Computed values

Compound	Space group	Functional	net magnetic moment μ [μB per atom]
NH4CoBr3	No. 2	r²SCAN+U+rVV10	0.0
barium monoferrite (Fe2BaS4)	No. 87	r2SCAN	0.0